First-principles data

When SrNiAuCd (space group R3m) (using the SrNiAuZn cell parameters) is calculated with r²SCAN, the lowest optical phonon at the zone centre (negative if imaginary) is 82.53 cm⁻¹.
When NaAlAsH (space group P6_3mc) (uniaxial strain ∥ [11-20]: -2%) is calculated with r²SCAN, the lowest optical phonon at the zone centre (negative if imaginary) is 59.51 cm⁻¹, the mean electronic relative permittivity is 5.716 and the long-wavelength refractive index (mean over directions) is 2.391.
We ran PBEsol on Ca5NbO6 (space group C2/m) (+1.2% uniaxial strain along [100]) and found that its lowest optical phonon at the zone centre (negative if imaginary) is 174.4 cm⁻¹.
We ran MACE-MPA-0 (machine-learned potential) on V2MoAl (space group P4_2/mmc) and found that its lowest optical phonon at the zone centre (negative if imaginary) is 69.98 cm⁻¹.
We ran EAM (force field) on Zr5Co (space group P4/mmm) (+1.5% shear strain between [100] and [001]) and found that its lowest optical phonon at the zone centre (negative if imaginary) is 76.00 cm⁻¹.
We ran PBEsol on LuPt (space group Cmcm) and found that its lowest optical phonon at the zone centre (negative if imaginary) is 78.38 cm⁻¹, its electron-phonon coupling constant λ is 0.325 and its electrons' mean free path at 300 K is 8.437 nm.
We ran PET-MAD-S 1.6 (machine-learned potential) on CdZnSSe (space group R3m) (on the lattice of MgZnSSe) and found that its lowest optical phonon at the zone centre (negative if imaginary) is 43.77 cm⁻¹.
We ran PET-OMAD-S (machine-learned potential) on B19 VPt (uniaxial strain ∥ [001]: +3%) and found that its lowest optical phonon at the zone centre (negative if imaginary) is 88.88 cm⁻¹.
When CsLiSO4 (caesium lithium sulphate) (space group F-43m) (using the CsLiSeO4 cell parameters) is calculated with r2SCAN+D4, the lowest optical phonon at the zone centre (negative if imaginary) is 64.28 cm⁻¹, the mean electronic relative permittivity is 2.153, the long-wavelength refractive index (mean over directions) is 1.467 and the birefringence (extraordinary less ordinary index) is 0.000.
When In3Al2Sb2As3 (space group R3m) (+2% uniaxial strain along [1-100]) is calculated with PBEsol, the lowest optical phonon at the zone centre (negative if imaginary) is 27.67 cm⁻¹.
When Zn5Cu4 (space group I4/mmm) (at 8 GPa) is calculated with r²SCAN, the lowest optical phonon at the zone centre (negative if imaginary) is 106.2 cm⁻¹.
When Zr2Si3C5 (space group Imm2) is calculated with r²SCAN, the lowest optical phonon at the zone centre (negative if imaginary) is 144.8 cm⁻¹.
When BaHSBr (space group P6_3mc) (using the BaHSI cell parameters) is calculated with r2SCAN+D3(BJ)-ATM, the lowest optical phonon at the zone centre (negative if imaginary) is 27.48 cm⁻¹, the mean electronic relative permittivity is 2.865, the long-wavelength refractive index (mean over directions) is 1.693 and the birefringence (extraordinary less ordinary index) is -0.088.
When Mn8Ru3Pd (space group P4/mmm) is calculated with PBEsol (remark: doubtful), the lowest optical phonon at the zone centre (negative if imaginary) is 69.81 cm⁻¹.
When GaAl2As3 (space group P3m1) (ε_biax = -2% in the (10-10) plane) is calculated with r²SCAN, the lowest optical phonon at the zone centre (negative if imaginary) is 56.67 cm⁻¹, the mean lattice thermal conductivity at 300 K is 48.60 W/(m K), the lattice thermal conductivity across the c axis at 300 K is 53.90 W/(m K), the lattice thermal conductivity along the c axis at 300 K is 38.01 W/(m K) and the mean lattice thermal conductivity at 300 K with a single isotope of each element is 49.14 W/(m K).
We ran r2SCAN+D3(BJ) on PtCl3I (space group C2/m) and found that its lowest optical phonon at the zone centre (negative if imaginary) is 49.53 cm⁻¹.